CuNbF6 [P-31c] was studied in r²SCAN, where its copper 3d occupation number per atom equals 9.7, its normalized first moment of the occupied Cu 3d projected density of states about the VBM equals -0.50 eV, its niobium 4d occupation number per atom equals 2.3, its normalized first moment of the occupied Nb 4d projected density of states about the VBM equals -7.72 eV, its fluorine 2p occupation number per atom equals 5.5 and its normalized first moment of the occupied F 2p projected density of states about the VBM equals -6.56 eV.

Within r²SCAN, RbCoOsP2 [I-4m2] is found to have a rubidium 4p occupation number per atom of 6.0, an occupied Rb 4p band centre relative to E_F of -12.01 eV, a cobalt 3d occupation number per atom of 8.0, an occupied Co 3d band centre relative to E_F of -1.65 eV, an osmium 5d occupation number per atom of 7.2 and an occupied Os 5d band centre relative to E_F of -3.34 eV.

Hf2WB6 [P6/mmm] was studied in r²SCAN, where its hafnium 5d occupation number per atom equals 3.1, its occupied Hf 5d band centre relative to E_F equals -4.86 eV, its tungsten 5d occupation number per atom equals 4.8, its occupied W 5d band centre relative to E_F equals -4.15 eV, its boron 2p occupation number per atom equals 2.5 and its occupied B 2p band centre relative to E_F equals -6.11 eV.

Sr4BiNTe [Cmcm] was studied in r2SCAN+rVV10, where its bismuth 6s occupation number per atom equals 1.8, its normalized first moment of the occupied Bi 6s projected density of states about the VBM equals -9.93 eV, its bismuth 6p occupation number per atom equals 4.9, its normalized first moment of the occupied Bi 6p projected density of states about the VBM equals -1.35 eV, its nitrogen 2p occupation number per atom equals 4.9 and its normalized first moment of the occupied N 2p projected density of states about the VBM equals -1.26 eV.